First-principles data

Task: estimate the r2SCAN+rVV10 with HSE06 band edges result for Pt3Sn(111) deposited on orthorhombic perovskite-structured LaScO3(001).
Answer: electron Schottky barrier 2.99 eV

Q: What does r2SCAN give for Sc2CuZn16 (R3m)?
A: The 3d-projected electron count per Sc site in the occupied bands is 2.3, the normalized first moment of the occupied Sc 3d projected density of states about EF is -1.55 eV, the 3d-projected electron count per Cu site in the occupied bands is 9.8, the normalized first moment of the occupied Cu 3d projected density of states about EF is -3.15 eV, the 3d-projected electron count per Zn site in the occupied bands is 10 and the normalized first moment of the occupied Zn 3d projected density of states about EF is -7.84 eV.